Calculated properties

r2SCAN shifted to the HSE06 gap gives Li5NpO6 (space group C2/m) a refractive index n for 589 nm light polarised at 34° to the c axis of 2.11, a refractive index along the b axis at 589 nm of 2.13 and a principal refractive index at 589 nm (15° from a) of 2.14. HSE06 + spin-orbit coupling gives electrons in ZnGa3ON3 (space group P1) a Seebeck coefficient (1e+18 cm⁻³ doping, 900 K) of -440 μV K⁻¹, a Seebeck coefficient (1e+19 cm⁻³ doping, 900 K) of -247 μV K⁻¹ and a Seebeck coefficient (1e+20 cm⁻³ doping, 900 K) of -92 μV K⁻¹. r2SCAN with HSE06 band edges predicts that Si(110) covered by Co2Si, with Cl segregated at the interface (remark: this method failed its lab check) has a φBn of 0.53 eV and a φBp of 0.59 eV. r2SCAN shifted to the HSE06 gap + spin-orbit coupling predicts that CsRbPb2Sb2 (space group P3m1) has a computed offset of the absorption onset above the band gap of 0.04 eV, a threshold energy for direct absorption of 10 per micrometer of 1.24 eV, an α_dir(589 nm) of 28 per μm and a limiting efficiency of a 0.5-micrometre-thick solar cell based on the direct absorption spectrum of 6.4 %. DFT-PBEsol gives Pd4Cu3Pb (space group #139) (constrained to the Pd4Cu3Ge lattice) a density of electronic states g(E) within roughly 0.2 eV on either side of the Fermi level of 0.302 states/eV per atom. r2SCAN+U gives CuMn2InO4 (space group #164) a net magnetic moment μ of 0.00 μB per atom. DFT-r2SCAN gives Sc3Mg2Al (space group #123) an elastic stiffness constant C11 of 82.7 GPa, an elastic stiffness constant C12 of 46.4 GPa, an elastic stiffness constant C13 of 52.0 GPa, an elastic stiffness constant C33 of 70.8 GPa, an elastic stiffness constant C44 of 72.7 GPa and an elastic stiffness constant C66 of 59.2 GPa. HSE06 + spin-orbit coupling gives Ge0.90625Sn0.09375/GaAs0.4375P0.4375Sb0.125 on GaAs(110) (remark: this method failed a lab check: barrier for electrons) a conduction band discontinuity ΔEc (positive if higher in GaAs0.4375P0.4375Sb0.125) of 0.334 eV. r2SCAN+rVV10 gives PdAsSe3 (space group P21/m) an average Bader charge of Pd of 0.27 e, an average Bader charge of As of 0.53 e and an average Bader charge of Se of -0.27 e. G0W0 from r2SCAN gives Mg6GeO8 (space group #225) (gap: G0W0, wavelength: 150, thickness: 500) a computed G0W0 band gap to which the spectrum is shifted of 7.61 eV. r2SCAN+rVV10 predicts that AgUSe3 (space group #148) has a Vzz(Ag) of 0.76 ×10²¹ V/m², a quadrupole asymmetry parameter for silver of 0.00, a Vzz(Se) of -6.09 ×10²¹ V/m² and a quadrupole asymmetry parameter for selenium of 0.20. DFT-r2SCAN gives defect chalcopyrite cadmium aluminum sulfide (space group #82) a static relative permittivity of 7.6. DFT-HSE06 predicts that RbTl2BiBr6 (space group #146) has a computed min. direct gap of 3.94 eV, a computed band gap with SOC of 2.97 eV and a computed spin-orbit-corrected direct band-gap energy of 3.01 eV. DFT-r2SCAN predicts that CsNaRe2O8 (space group #164) has a V/N of 21.2 Å3/atom. DFT-r2SCAN predicts that CrRhPt2 (space group P4/mmm) has an optical reflectivity R at 450 nm of 70 %, an optical reflectivity R at 550 nm of 63 %, an optical reflectivity R at 633 nm of 63 % and an optical reflectivity R at 650 nm of 64 %. r2SCAN+U predicts that Tb2CuO4 (space group #64) has a V/N of 12.6 Å3/atom.